Compound, Symmetry, Theory, Result
OsV, Pm-3m, r²SCAN, density ρ 14.69 g/cm3; energy relative to competing phases 13 meV/atom; atomisation energy per atom 6.72 eV per atom; Fermi-level density of states 0.76 per eV per atom
IrSrLi6, R-3m, r²SCAN, volume per atom 21.2 Å^3/atom